Calculated properties

r2SCAN run on tetragonal Sr2ZnAl7 in #115 finished: abs. cross section per particle volume (small sphere in water, 400–700 nm) = 8.9 μm²/μm³, abs. cross section per particle volume (small sphere in water, 700–1350 nm) = 4.9 μm²/μm³
r2SCAN run on orthorhombic Ta5WAs2 in #71 finished: abs. cross section per particle volume (small sphere in water, 400–700 nm) = 12 μm²/μm³, abs. cross section per particle volume (small sphere in water, 700–1350 nm) = 4.2 μm²/μm³
r2SCAN run on hexagonal MgZr5Al3 in #193 finished: abs. cross section per particle volume (small sphere in water, 400–700 nm) = 12 μm²/μm³, abs. cross section per particle volume (small sphere in water, 700–1350 nm) = 5.3 μm²/μm³
r2SCAN run on orthorhombic HfZrSi2 in #38 finished: abs. cross section per particle volume (small sphere in water, 400–700 nm) = 14 μm²/μm³, abs. cross section per particle volume (small sphere in water, 700–1350 nm) = 5.4 μm²/μm³
r2SCAN run on tetragonal Y2Pd9Sn in #123 finished: abs. cross section per particle volume (small sphere in water, 400–700 nm) = 12 μm²/μm³, abs. cross section per particle volume (small sphere in water, 700–1350 nm) = 4.7 μm²/μm³
r²SCAN+U run on cubic BaCu3Rh4O12 in #204 finished: abs. cross section per particle volume (small sphere in water, 400–700 nm) = 13 μm²/μm³, abs. cross section per particle volume (small sphere in water, 700–1350 nm) = 5.6 μm²/μm³
r2SCAN run on Mg2Pd2Au7 in Immm finished: abs. cross section per particle volume (small sphere in water, 400–700 nm) = 21 μm²/μm³, abs. cross section per particle volume (small sphere in water, 700–1350 nm) = 4.8 μm²/μm³
r2SCAN run on tetragonal Sn8Bi in #139 finished: abs. cross section per particle volume (small sphere in water, 400–700 nm) = 5.0 μm²/μm³, abs. cross section per particle volume (small sphere in water, 700–1350 nm) = 1.3 μm²/μm³